Conduction electrons in calcite-type ZnCO₃ was studied in HSE06 + spin-orbit coupling, where its highest power factor over relaxation time (300 K) equals 7.1 ×10¹⁰ W/(m K² s), its highest power factor over relaxation time (600 K) equals 19 ×10¹⁰ W/(m K² s) and its highest power factor over relaxation time (900 K) equals 35 ×10¹⁰ W/(m K² s).